Simulation summary

BaNi2Sn2O7 (I4/mmm) was studied in rigid-ion Morse (force field) (remark: not the ground state), where its unit cell volume (Z = 2) equals 292.5 Å³.
LuGeNO2 (Imma) was studied in r2SCAN meta-GGA, where its unit cell volume equals 211.2 Å³ and its number of formula units Z equals 4.
monoclinic VRu2B (P21/m, monoclinic) was studied in r2SCAN meta-GGA, where its cell volume V equals 901.6 Å³ and its number of atoms in the cell equals 80.
Within r2SCAN meta-GGA, orthorhombic Ta9W (Cmme, orthorhombic) is found to have a cell volume (40 atoms) of 712.4 Å³.
tetragonal Be2AlPN4 (I-42m, tetragonal) was studied in r²SCANh, where its cell volume (Z = 2) equals 133.1 Å³.
orthorhombic WRuCoAl (Pmmm, orthorhombic) was studied in GGA-PBEsol, where its cell volume V equals 53.41 Å³ and its number of formula units Z equals 1.
Within r²SCANh, monoclinic InAl7N8 (Cm, monoclinic) is found to have a unit cell volume of 349.8 Å³, a number of formula units Z of 2 and a volume per atom of 10.93 Å³.
Within DFT-LDA, tetragonal LaCuGaGe2 (I4mm, tetragonal) is found to have a volume of the conventional unit cell (Z = 2) of 183.6 Å³.
monoclinic zinc cyanamide (C2/m, monoclinic) was studied in MS-B86bl, where its volume of the unit cell equals 88.18 Å³, its number of formula units Z equals 2 and its volume per atom equals 11.02 Å³.
hexagonal iridium monoboride (P-6m2, hexagonal) was studied in CHGNet 0.3.0 (machine-learned potential), where its unit cell volume equals 21.91 Å³ and its number of atoms in the cell equals 2.
tetragonal Ag6TaNbS8 (P-4m2, tetragonal) was studied in MACE-MPA-0 (machine-learned potential), where its unit cell volume equals 469.3 Å³, its number of formula units Z equals 1 and its volume per atom equals 29.33 Å³.
Within optB86b-vdW, Cu3Au-type Pd3Pb is found to have a volume of the conventional unit cell of 67.60 Å³ and a number of formula units Z of 1.